1. HfTe$_2$–1L GaS interface: r2SCAN+rVV10 unrelaxed separation energy per unit area 0.216 J m⁻², interfacial spacing 3.63 Å, contact work function 4.87 eV, change in vacuum level upon adsorption of the 2D material -0.0602 eV
2. Fe(110)–1L PtSe$_2$ interface: r2SCAN+rVV10 unrelaxed separation energy per unit area 1.82 J m⁻², interfacial spacing 2.16 Å, contact work function 4.91 eV, change in vacuum level upon adsorption of the 2D material 0.112 eV